1. NbN on nitride planes Al·Al·Al·Al·Ga·Ga·Ga·Ga·Ga·Ga on GaN at +0% strain, In in channel plane 2: PBE (remark: planes in order from the GaN) sheet carrier density ns 6.93 10¹²/cm², mean height of the potential barrier 1.07 eV, minimum nitride-plane buckling 0.58 angstrom, depth of the 2DEG in the channel 3.95 angstrom, subband energy separation 0.781 eV